Simulation summary

crystal & symmetry & method & lattice vibrational entropy at 50 K [J/(mol K)] & lattice vibrational entropy at 100 K [J/(mol K)] & lattice vibrational entropy at 200 K [J/(mol K)] & lattice vibrational entropy at 298 K [J/(mol K)] & lattice vibrational entropy at 600 K [J/(mol K)] & lattice vibrational entropy at 1000 K [J/(mol K)] \\
\hline
MgMnO4Zn & Imma & r2SCAN+U & 3.5 & 18.9 & 62.3 & 106.4 & 208.6 & 292.6 \\
Sc3Hf5N8 & R-3m & r2SCAN & 16 & 70 & 197 & 307 & 549 & 744 \\
Rb$_3$P$_6$N$_{11}$ & P4$_1$32 & r2SCAN & 38 & 100 & 216 & 320 & 572 & 798 \\
RbYS4 & P4/nbm & r2SCAN & 21.0 & 64.8 & 139.2 & 191.4 & 291.0 & 366.6 \\
AgVOF$_4$ & P2$_1$/c & r2SCAN & 29.4 & 71.4 & 140.7 & 193.2 & 301.0 & 386.4 \\
perovskite KZnF$_3$ & - & r2SCAN & 10.5 & 43.0 & 101.5 & 144.5 & 226.5 & 289.0 \\
Cs$_2$Y$_2$PaSe$_6$ (cesium yttrium protactinium selenide) & C2/m & r2SCAN+rVV10 & 80 & 199 & 365 & 470 & 658 & 798 \\
HfTi$_5$N$_5$ (hafnium titanium nitride) & C2/m & r2SCAN & 6 & 32 & 110 & 184 & 348 & 481 \\